HfTiMnRh (space group P4mm) by r2SCAN => average partial charge on hafnium by Bader partitioning 1.34 e, average partial charge on titanium by Bader partitioning 1.31 e, average partial charge on manganese by Bader partitioning -1.14 e, average partial charge on rhodium by Bader partitioning -1.51 e
CdMnTeO<sub>6</sub> (space group P-31c) by r²SCAN+U => energy separation between the spin-up and spin-down valence band maxima 0.24 eV, E<sub>CBM</sub>(opposite spin) − E<sub>CBM</sub> 0.14 eV
C4H3N5O3 (space group P21/c) by r²SCAN+rVV10 => shortest C–H distance 1.09 Å, minimum N–N interatomic distance 1.12 Å, shortest C–O distance 1.22 Å, shortest O–N distance 1.23 Å, shortest C–N distance 1.31 Å
C<sub>13</sub>H<sub>10</sub>F<sub>2</sub>N<sub>2</sub>O<sub>3</sub> (space group P-1) by r²SCAN+rVV10 => energy above hull (E<sub>hull</sub>) 263 meV atom⁻¹, cohesion energy 5.16 eV atom⁻¹, ρ 1.60 g/cm^3